First-principles data

crystal	symmetry	theory	remark	result
B₄NAsSb₂	Amm2	DFT (r2SCAN)	-	unit cell volume (Z = 2) 222.3 Å³; volume per atom 13.90 Å³
GaIn₄N₅	I4̄m2	DFT (PBEsol)	-	cell volume 291.9 Å³; number of atoms in the cell 20
MgHfRh₄Zn₂	I4mm	DFT (PBEsol)	-	unit cell volume 457.8 Å³; number of atoms in the cell 32
IrNiCuAl	P4mm	MACE-MPA-0 (machine-learned potential)	doubtful: it relaxed to a cell whose proportions differ from the given one's by over 8%	volume of the conventional unit cell (4 atoms) 50.12 Å³; volume per atom 12.53 Å³
rock-salt RbI	Fm3̄m	PET-OMAD-S (machine-learned potential)	-	cell volume V (8 atoms) 388.2 Å³
Sn₂Se₃	P3̄m1	r²SCAN+D3(BJ)	-	cell volume V (Z = 1) 130.4 Å³
Sr₄CuGaSi₂	Amm2	r²SCAN+rVV10	-	unit cell volume 459.7 Å³; number of atoms in the cell 16; volume per atom 28.73 Å³
CoRu₂Cu	P4/mmm	PET-OMat-S (machine-learned potential)	-	volume of the conventional unit cell 50.47 Å³; number of formula units Z 1; volume per atom 12.62 Å³
Co₁₀NiIr	P3m1	PET-OMat-S (machine-learned potential)	-	conventional cell volume 135.5 Å³; number of atoms in the cell 12; volume per atom 11.29 Å³
Co₆PtGe₄	P3m1	optB86b-vdW	-	volume of the conventional unit cell (11 atoms) 143.9 Å³; volume per atom 13.08 Å³
AlBO₃	I4̄m2	DFT (PBE)	-	conventional cell volume (10 atoms) 75.40 Å³; volume per atom 7.540 Å³
Ba2Sb3AsP2	P1	hybrid DFT (HSE06)	-	unit-cell volume 247.1 Å³; number of atoms in the cell 8
KAcZr₂O₆	Cm	DFT (r2SCAN)	-	cell volume 285.4 Å³; number of atoms in the cell 20
ScZr₂Si	I4̄m2	DFT (r2SCAN)	-	unit cell volume 160.0 Å³; number of atoms in the cell 8; volume per atom 20.00 Å³
CaBiO₂Br	Cmcm	hybrid DFT (HSE06)	-	volume of the unit cell (Z = 4) 399.6 Å³; volume per atom 19.98 Å³
Mo₂SSeTe₂	P3m1	DFT (LDA)	-	volume of the conventional unit cell 125.6 Å³; number of formula units Z 1